Simulation summary

Within r²SCAN, AlB2-type scandium diboride (P6/mmm) is found to have a frequency of the lowest Γ-point optical mode of 419 1/cm and an ω_max(Γ) without LO-TO splitting of 759 1/cm.